Simulation summary

r2SCAN gives YTiTaO₆ (yttrium titanium tantalum oxide) [#14] a bulk modulus of 170 GPa.
r2SCAN predicts that Nb3Re4Al2 [I4/mmm] has a bulk modulus of 247 GPa.
r2SCAN+rVV10 predicts that AuInTe2 [I-42m] has a bulk modulus of 23 GPa.
PBEsol gives Cs2NiCl5 [I4mm] a bulk modulus of 12 GPa.
PET-OMat-S (machine-learned potential) predicts that AgCu8 [I4/mmm] has a bulk modulus of 134 GPa.
r2SCAN gives La₂SbS₅ [#55] a bulk modulus of 77 GPa.
r2SCAN predicts that WReAl2B2 [Amm2] has a bulk modulus of 251 GPa.
PET-OMAD-S (machine-learned potential) gives RbPbIrH6 [P3m1] a bulk modulus of 25 GPa.